DFT results

Q: What does GGA-PBE give for orthorhombic zinc tin nitride in Pca21, No. 29?
A: The cell volume V (Z = 4) is 225.1 Å³.

Q: What does PET-OMat-S (machine-learned potential) give for tetragonal LaZn2SbAs in P4/nmm, No. 129?
A: The volume of the conventional unit cell (Z = 2) is 234.4 Å³.

Task: estimate the PBE+D3(BJ) result for tetragonal silver(I) iodide.
Answer: cell volume V (4 atoms) 120.3 Å³

Q: What does GGA-PBEsol give for cubic LiMoOsGa in F-43m, No. 216?
A: The volume of the conventional unit cell (16 atoms) is 216.7 Å³ and the volume per atom is 13.54 Å³.

Q: What does GGA-PBEsol give for monoclinic HfZr in Cm, No. 8?
A: The unit-cell volume is 264.6 Å³, the number of formula units Z is 6 and the volume per atom is 22.05 Å³.

Q: What does r²SCAN+rVV10 give for orthorhombic yttrium sesquiselenide in Cmmm, No. 65?
A: The volume of the unit cell is 562.4 Å³, the number of atoms in the cell is 20 and the volume per atom is 28.12 Å³.

Task: estimate the GGA-PBE result for trigonal Mg8S4Se3Te in P3m1, No. 156.
Answer: unit cell volume 411.7 Å³ and number of formula units Z 1

Task: estimate the PET-MAD-S 1.6 (machine-learned potential) result for orthorhombic Sr3AsBi in Pmmn, No. 59.
Answer: volume of the conventional unit cell 365.4 Å³ and number of atoms in the cell 10

Q: What does r²SCAN give for Mo2O6·H2O in Cc?
A: The volume of the conventional unit cell is 546.5 Å³ and the number of formula units Z is 4.

Task: estimate the MS-PBEl result for hexagonal Nb6CuAs2 in P-62m, No. 189.
Answer: conventional cell volume 149.5 Å³ and number of formula units Z 1

Q: What does GFN1-xTB (tight binding) give for rhombohedral Al8PAs5Sb2 in R3m, No. 160?
A: The volume of the conventional unit cell (hexagonal axes) is 1079 Å³ and the number of atoms in the cell is 48.

Task: estimate the GGA-PBEsol result for tetragonal Ru3ZnSiGe in I4/mmm, No. 139.
Answer: cell volume (Z = 4) 312.2 Å³

Task: estimate the MACE-MPA-0 (machine-learned potential) result for tetragonal HfZr2S6 in I4/mmm, No. 139.
Answer: unit cell volume (Z = 2) 366.8 Å³

Q: What does r²SCAN+D3(BJ) give for W2S3Se in P21/m?
A: The unit cell volume is 223.9 Å³ and the number of formula units Z is 2.

Task: estimate the r²SCAN result for hexagonal Ag3Au3In in P63/m, No. 176.
Answer: unit cell volume (14 atoms) 250.6 Å³ and volume per atom 17.90 Å³

Task: estimate the GGA-PBEsol result for KNaSe6At2 in R3.
Answer: unit cell volume (hexagonal axes) 1154 Å³ and number of formula units Z 3

Q: What does r²SCAN give for PaRu3B in Pm-3m?
A: The cell volume V (5 atoms) is 72.70 Å³.

Q: What does HSE06 give for orthorhombic Ba3Sr in Cmmm, No. 65?
A: The conventional cell volume is 515.0 Å³, the number of atoms in the cell is 8 and the volume per atom is 64.38 Å³.

Task: estimate the r²SCAN+rVV10 result for C10H12IN3O in P-1.
Answer: unit cell volume (Z = 2) 550.3 Å³

Task: estimate the LDA result for B3 magnesium selenide.
Answer: cell volume V 202.2 Å³ and number of formula units Z 4

Task: estimate the r²SCAN+rVV10 result for ZrTeSe4 in P2/m.
Answer: unit-cell volume 161.7 Å³ and number of formula units Z 1

Q: What does SevenNet-l3i5+D3(BJ) (machine-learned potential) give for monoclinic Lu3YO6 in Pm, No. 6?
A: The unit cell volume is 127.4 Å³, the number of atoms in the cell is 10 and the volume per atom is 12.74 Å³.

Q: What does r²SCAN give for orthorhombic GeRu2O6 in Immm, No. 71?
A: The volume of the unit cell (Z = 2) is 163.6 Å³.

Task: estimate the r²SCAN result for Ba2CuO2Cl in R-3m.
Answer: volume of the conventional unit cell (hexagonal axes) 450.7 Å³, number of formula units Z 3 and volume per atom 25.04 Å³

Q: What does HSE06 give for trigonal Ba3SrTa2O9 in P-3m1, No. 164?
A: The cell volume (15 atoms) is 233.2 Å³.

Q: What does r²SCAN give for tetragonal LaPd4Pt2 in I4/mmm, No. 139?
A: The cell volume is 245.1 Å³ and the number of formula units Z is 2.

Task: estimate the r²SCAN result for Zn8TeSe2S5 in C2.
Answer: volume of the unit cell (32 atoms) 682.2 Å³

Q: What does PET-MAD-S 1.6 (machine-learned potential) give for SnZn4Se5 in I-4m2?
A: The cell volume V (20 atoms) is 504.3 Å³.

Q: What does r²SCAN give for tetragonal Fe2Co in P4/nmm, No. 129?
A: The unit cell volume (12 atoms) is 136.7 Å³.

Task: estimate the vdW-DF2 result for zinc-blende InAs in F-43m.
Answer: unit cell volume (Z = 4) 259.0 Å³

Task: estimate the GFN1-xTB (tight binding) result for NbWSSe3 in P3m1.
Answer: unit-cell volume 107.0 Å³ and number of formula units Z 1

Q: What does r²SCAN give for monoclinic HgZn2S3 in Cm, No. 8?
A: The unit cell volume (12 atoms) is 258.6 Å³.